We ran G0W0 from PBEsol on Fe20Al3B6 (Fm-3m) and found that its electron lifetime at 2 eV (G0W0 on PBEsol) is 3.1 fs, its electron λ_inel (2 eV, G₀W₀ on PBEsol) is 0.6 nm, its electron λ_inel (5 eV, G₀W₀ on PBEsol) is 0.4 nm, its inelastic lifetime τ of 2 eV holes from PBEsol-based G0W0 is 2.9 fs, its hole IMFP at 2 eV from PBEsol-based G0W0 is 0.2 nm and its ratio of majority-spin to minority-spin electron inelastic mean free paths at 2 eV (G0W0 on PBEsol) is 7.2.